Calculated properties

crystal & space group & functional & unit cell volume (10 atoms) [Å³] & volume per atom [Å³] \\
\hline
orthorhombic Ta$_{2}$CoB$_{2}$ & Immm & PET-OMat-S (machine-learned potential) & 111.0 & 11.10 \\